First-principles data

HSE06 hybrid DFT predicts that Fe2(SeO3)3 (space group P63/m) has a calculated minimum direct band gap of 3.68 eV, a density of 3.96 g/cm³ and an energy above the convex hull of competing phases of -27 meV/atom.

r2SCAN meta-GGA gives Zr4RuZn3 (space group P4/mmm, tetragonal) a real dielectric function ε1(633 nm) of 1.4 and an imaginary part of the dielectric function at 633 nm of 26.

r2SCAN+rVV10 predicts that BaCaMnSe3 (space group Cmcm, orthorhombic) has a Ba-site Vzz of -2.57 ×10²¹ V/m², an EFG asymmetry parameter η at the Ba site of 0.16, a magnitude of the Ba quadrupole coupling constant of 14.7 MHz, a highest nuclear quadrupole resonance frequency of barium of 7.36 MHz, a Ca-site Vzz of 0.38 ×10²¹ V/m² and an EFG asymmetry parameter η at the Ca site of 0.20.

HSE06 hybrid DFT gives ordered Mg0.75Hg0.25O (space group Cm, monoclinic) a calculated minimum direct band gap of 2.21 eV.

r2SCAN meta-GGA gives YAuO3 (space group Pbcm, orthorhombic) a hole effective mass along c of 1.3 m0, a m*h,b of 1.3 m0 and a mh* along a of 11 m0.

r2SCAN+rVV10 predicts that Bi8Se3 (space group R-3m, rhombohedral) has a shear modulus of elasticity of 20 GPa and an E-modulus of 50 GPa.

TM gives Ta4Zr2C3 (space group P31m, trigonal) an enthalpy of formation of -0.64 eV/atom.

GGA-PBEsol predicts that Pb3CdS2Se2 (space group R-3m, rhombohedral) has a lowest zone-centre optic mode frequency (negative when imaginary) of 41.14 1/cm.